First-principles data

[r2SCAN shifted to the HSE06 gap] monoclinic Li3 S6 Sm1 Tb2 (C2/m): long-wavelength refractive index = 2.34, electronic dielectric constant = 5.46, real refractive index (589 nm) = 2.46, long-wavelength birefringence = 0.099, birefringence Δn at 589 nm = 0.120, Abbe number = 14
[r²SCAN] CaBi(BO3)2 (R-3), at 600 K: wavenumber below which vibrational modes carry 50% of the heat current = 60 1/cm, wavenumber below which vibrational modes carry 90% of the heat current = 187 1/cm
[r2SCAN+U] PrMn7O12 (R-3) (remark: 4f levels left out): non-4f contribution to the total magnetic moment = 28.00 μB per formula unit, magnetization μ₀M without 4f moments = 1.56 T, percentage spin polarisation at EF without 4f moments = 100
[HSE06] tetragonal B1 Hf1 Na1 O4 (I-4) (remark: doubtful; without LO-TO splitting): ω_max(Γ) = 961 1/cm
[r2SCAN+rVV10] YScIn2Te4 (P2/m): DOS at EF = 0.070 per eV per atom
[r²SCAN] rhombohedral Ce1 Hf3 N4 (R-3m): theoretical Eg = 0.00 eV
[r2SCAN+rVV10] P63/mmc Zr(10-10) on P-3m1 SrZn2As2(10-11) (remark: this method failed a lab check: work of separation): work of separation = 1.99 J/m²
[r2SCAN+D3(BJ)] trigonal Ge1 Te3 Y1 (P-31m), at the lattice parameters of ScGeTe3 (remark: without LO-TO splitting): ω_max(Γ) = 298 1/cm
[optB86b-vdW] orthorhombic O6 Rb1 Te2 Y1 (Pnma): formation energy = -2.02 eV atom⁻¹
[HSE06] hexagonal Ga2 V1 Zr6 (P-62m) (remark: doubtful: it includes the strain energy of another functional's geometry): formation energy = -0.27 eV atom⁻¹
[r2SCAN with HSE06 band edges] monoclinic La1 Mg1 O6 Sr1 Ta1 (Pc), N atom occupying an O lattice site (N_O), 2a site at x = 0.5, y = 0.03, z = 0.71, growth conditions giving the lowest defect formation energy (remark: further charges may be stable): E_form at the VBM (q = +3) = -2.35 eV, E_form at the VBM (q = +2) = -1.27 eV, E_form at the VBM (q = 0) = 2.15 eV, E_form at the VBM (q = -1) = 4.24 eV
[r²SCAN] monoclinic Mg2 O5 Te1 (C2/c), temp. 600 K: wavenumber below which vibrational modes carry 50% of the heat current = 83 1/cm, wavenumber below which vibrational modes carry 90% of the heat current = 280 1/cm
[r2SCAN+rVV10] triclinic C22H28Cd2Cl2N4O6 (P-1): density-of-states mass of conduction electrons = 4.1 m_0, Nc at 300 K = 2.1e+20 per cm³, energy separation between the two lowest conduction bands = 0.31 eV, hole eff. mass = 32 m_0, hole density-of-states effective mass = 14 m_0, effective density of states in the valence band at 300 K = 1.3e+21 per cm³
[r2SCAN+rVV10] monoclinic Ba2 Ge1 P2 (P2_1/c): electric field gradient Vzz at Ge = 10.2 ×10²¹ V/m², quadrupole asymmetry parameter for germanium = 0.36, Ge quadrupolar coupling constant CQ (absolute value) = 48.5 MHz, highest pure quadrupole resonance frequency of germanium = 7.99 MHz
[r2SCAN with HSE06 band edges] tetragonal Be2 N2 Sr1 (I4/mcm), Be self-interstitial (Be_i) (remark: further charges may be stable): N_unpaired (q = +2) = 0.00, N_unpaired (q = +1) = 1
[r²SCAN] trigonal Bi4 Ca1 Mg5 (P-3m1): density ρ = 5.726 g cm⁻³, mean distance to the closest neighbouring atom = 2.974 Å, lattice parameter a = 4.703 Å, c-axis lattice parameter = 15.10 Å, average of the 7 shortest interatomic distances from the Bi site = 3.061 Å
[r²SCAN] tetragonal ordered GaAs0.8Sb0.2 (I-4): min. optical phonon freq. at Γ (imag. as negative) = 85.46 1/cm, mean κ_lat (T = 300 K) = 25.43 W/m·K, κ_lat ⊥ c at 300 K = 25.16 W/m·K, lattice thermal conductivity parallel to c (300 K) = 25.96 W/m·K, direction-averaged lattice contribution to the thermal conductivity at 300 K with every element isotopically pure = 25.93 W/m·K
[r2SCAN+D3(BJ)] NiTe (R-3m), -2% uniaxial strain along [1-100]: min. optical phonon freq. at Γ (imag. as negative) = 82.84 1/cm
[r²SCAN] Fe2Pt (Immm): absorption cross section per unit volume of a small sphere in water from 400 to 700 nm = 14 μm²/μm³, absorption cross section per unit volume of a small sphere in water from 700 to 1350 nm = 4.9 μm²/μm³
[r²SCAN] monoclinic Gd3 N1 O1 Se2 (C2/m), temp. 600 K: lattice thermal conductivity along the a axis within a single 100 nm grain = 1.3 W/m·K, lattice thermal conductivity along the b axis within a single 100 nm grain = 2.3 W/m·K, intragrain lattice thermal conductivity along c for a grain size of 100 nm = 1.1 W/m·K
[r2SCAN+rVV10] rhombohedral Ca1 I6 Pb2 (R-3m): electric field gradient Vzz at Ca = 0.37 ×10²¹ V/m², quadrupole asymmetry parameter for calcium = 0.00, Ca quadrupolar coupling constant CQ (absolute value) = 0.365 MHz, highest pure quadrupole resonance frequency of calcium = 0.078 MHz, electric field gradient Vzz at Pb = 1.05 ×10²¹ V/m², quadrupole asymmetry parameter for lead = 0.00
[PBEsol] rhombohedral Br6 Sn1 Zr1 (R-3) (remark: without LO-TO splitting): ω_max(Γ) = 196 1/cm
[r2SCAN+U+rVV10] Rb2MoCl6 (R-3m): energy above the convex hull = 0.0 meV per atom, density ρ = 3.27 g cm⁻³
[r²SCAN] hexagonal Ag5 Mg2 Zn2 (P-6m2): ħω_p (intraband, unscreened) = 7.92 eV, minimum Drude plasma frequency over polarization directions = 7.14 eV, lowest-energy plasmon = 7.75 eV, plasmonic figure of merit −ε′/ε″ at 633 nm = 1.6, solar absorptivity of the opaque material = 20 %, daylight transmittance of a 10 nm film = 30 %
[r²SCAN] monoclinic Au2 Pd1 Zn6 (C2/m): modulus of rigidity = 37.0 GPa, E-modulus = 101 GPa, Poisson's ratio = 0.37, density ρ = 11.2 g cm⁻³, K = 128 GPa, universal anisotropy index A^U = 4.2
[r2SCAN with HSE06 band edges] LiCuCO3 (P21/c), N on O's site, site 4e at 0.14 -0.0 0.32 (remark: further charges may be stable): zero-phonon line for electron capture in charge state 0 = 2.11 eV, relaxation energy for electron capture in charge state 0 = 0.51 eV, mean energy of the phonons coupled to electron capture by a center of charge 0 = 108 meV, lower limit of the Huang-Rhys parameter for electron capture at q = 0 = 4.7, classical barrier height Eb for radiationless electron capture at defect charge 0 = 1.26 eV, luminescence band maximum for radiative capture of an electron by the defect with charge 0 = 1.60 eV
[r²SCAN] rhombohedral Au1 Ga1 S2 (R-3m), temp. 300 K: lattice thermal conductivity along the a axis within a single 100 nm grain = 3.3 W/m·K, lattice thermal conductivity along the b axis within a single 100 nm grain = 3.3 W/m·K, intragrain lattice thermal conductivity along c for a grain size of 100 nm = 6.3 W/m·K
[r²SCAN] rhombohedral ordered In0.125Ga0.375Al0.5N (R3m): lattice parameter a = 3.176 Å, c-axis lattice parameter = 62.66 Å, density ρ = 4.952 g cm⁻³, mean distance to the closest neighbouring atom = 1.915 Å
[rVV10] trigonal Sn2 Te6 Ti1 (P-3m1): min. optical phonon freq. at Γ (imag. as negative) = 13.44 1/cm
[r2SCAN+U] rhombohedral Ca1 F6 Mn1 (R-3), neutral vacancy on the Mn sublattice (V_Mn): change in net magnetic moment per vacancy = -3 μ_B
[r²SCAN] cubic Al2 B6 Fe21 (Fm-3m): logarithmic volume derivative of the magnetic moment = 0.86, K = 181 GPa
[r2SCAN+rVV10] Ho2YbSe4 (Pnma): electronic density of states N(EF) with SO coupling = 0.71 per eV per atom